Calculated properties

Q: What does HSE06+BSE give for Sr3WO6 (C2/m)?
A: The binding energy of the lowest Q = 0 exciton is 1.160 eV, the E_opt (first bright exciton) is 4.026 eV and the 589 nm refractive index with excitonic contributions included is 2.141.

Q: What does r²SCAN+rVV10 shifted to the HSE06 gap give for AgSbSe3Sn (P2_1/m)?
A: The n(589 nm) at 50° from the a axis is 4.03, the RI at 589 nm (39° from the c axis) is 5.02 and the refractive index along the b axis at 589 nm is 5.74.

Task: estimate the r²SCAN with spin–orbit coupling result for Co6MoNi3Ti2 (R3m).
Answer: magnetization due to electron spin 0.33 T

Q: What does r²SCAN+rVV10 give for a Pb (111) contact to ML ZrSe2?
A: The unrelaxed work of adhesion is 0.535 J/m2, the interlayer distance is 3.118 Å, the contact work function is 3.865 eV and the vacuum level shift on adding the 2D layer is 1.219 eV.

Q: What does r²SCAN with HSE06 band edges give for Eu on Ga2AsP(001) (remark: this method failed a lab check: a barrier's change between two contacts on one III–V crystal; this method failed a lab check: a barrier's change between two nitrides or other such compounds on Si or Ge)?
A: The electron injection barrier is 0.672 eV and the hole injection barrier is 1.14 eV.

Q: What does DFT-r2SCAN give for Ag2Ga4La3 (C2/m)?
A: The rigidity modulus is 36.3 GPa, the E-modulus is 91.8 GPa, the transverse contraction ratio is 0.27, the mass per unit volume is 7.07 g/cm3, the bulk modulus −V(∂P/∂V) is 62.2 GPa and the elastic anisotropy (universal index) is 0.57.

Q: What does r²SCAN+rVV10 give for BiRb2Te4Y (P2/m)?
A: The closest Y–Te contact distance is 3.11 Å, the closest Bi–Te contact distance is 3.15 Å and the closest Rb–Te contact distance is 3.61 Å.

Q: What does DFT-r2SCAN give for CaGa2IrRu (P4/nmm)?
A: The gallium 4p occupation number per atom is 2.2 and the occupied Ga 4p band center relative to the Fermi level is -3.19 eV.

Task: estimate the DFT-HSE06 result for AuNiTe4 (P2/m).
Answer: magnitude of the largest Ni magnetic moment within atomic spheres 1.04 Bohr magnetons

Q: What does DFT-HSE06 give for Al3BRh6Y2 (P-6m2)?
A: The computed band gap is 0.00 eV.

Task: estimate the r²SCAN+rVV10 result for Ca6NP3 (R-3).
Answer: rigidity modulus 17.5 GPa, E-modulus 46.4 GPa, transverse contraction ratio 0.33, mass per unit volume 2.23 g/cm3, bulk modulus −V(∂P/∂V) 40.3 GPa and elastic anisotropy (universal index) 2.0

Task: estimate the DFT-r2SCAN result for HfRhY (Imma).
Answer: Y-4d N(EF) per eV per Y atom 0.83, Hf-5d N(EF) per eV per Hf atom 0.99 and Rh-4d N(EF) per eV per Rh atom 0.25

Task: estimate the DFT-r2SCAN result for YPd4Sn3 (Pm) (remark: metallic, and in good metals electrons carry most of the heat).
Answer: B/G 3.72, compressional wave velocity 4.06 km/s, S-wave velocity VS 1.81 km/s, mean sound speed 2.04 km/s, characteristic Debye temperature Θ 226 K and κph,min 0.59 W/m·K

Q: What does DFT-r2SCAN give for Ca4ClFN2 (R-3m)?
A: The magnitude of the Cl quadrupole coupling constant is 6.46 MHz, the highest nuclear quadrupole resonance frequency of chlorine is 3.23 MHz, the zz component of the F electric-field-gradient tensor in its principal axis system is -1.56 ×10²¹ V/m² and the F-site field-gradient asymmetry parameter is 0.00.

Task: estimate the DFT-HSE06 result for the Si_Ga defect in Ag2BGaO4 (I-4).
Answer: donor ionization energy (1+/0) 0.04 eV

Task: estimate the DFT (LDA) result for Ga3InP2Sb2 (P-4m2) (remark: doubtful: the gap is so narrow that the bands may be crossed or inverted).
Answer: computed lowest direct bandgap 0.107 eV

Q: What does DFT-r2SCAN give for Ca3In3Pt2 (P-62m)?
A: The magnitude of the In quadrupole coupling constant is 180 MHz and the highest nuclear quadrupole resonance frequency of indium is 27.8 MHz.

Q: What does DFT-r2SCAN give for Mo3Nb3SiSn (R3)?
A: The rigidity modulus is 111 GPa, the E-modulus is 285 GPa, the transverse contraction ratio is 0.28, the mass per unit volume is 8.97 g/cm3, the bulk modulus −V(∂P/∂V) is 213 GPa and the elastic anisotropy (universal index) is 0.14.

Q: What does DFT-r2SCAN give for Fe2Al3 (I4/mmm)?
A: The volume is 12.4 Å³ per atom.

Task: estimate the HSE06+D3 result for zinc blende cadmium selenide (F-43m).
Answer: net magnetization 0.00 μB per atom

Task: estimate the r²SCAN with HSE06 band edges result for Cu on C's site in Si2(CN2)N2 (Aea2) (in equilibrium with the phases into which the crystal would decompose).
Answer: E_f(q = +1, EF = E_VBM) 5.08 eV, E_f(q = 0, EF = E_VBM) 5.64 eV, E_f(q = -1, EF = E_VBM) 7.82 eV, E_f(q = -2, EF = E_VBM) 11.49 eV and E_f(q = -3, EF = E_VBM) 15.59 eV

Q: What does r²SCAN+rVV10 give for C13H7Cl2FO2 (P2_1)?
A: The B/G is 2.48, the compressional wave velocity is 3.30 km/s, the S-wave velocity VS is 1.69 km/s, the mean sound speed is 1.90 km/s, the characteristic Debye temperature Θ is 252 K and the κph,min is 0.74 W/m·K.

Q: What does DFT-r2SCAN give for Na3UN3 (I4/mcm)?
A: The formation energy is -0.74 eV per atom.

Q: What does DFT-HSE06 give for AlIn3S6 (I4_1/amd)?
A: The formation energy is -0.78 eV per atom.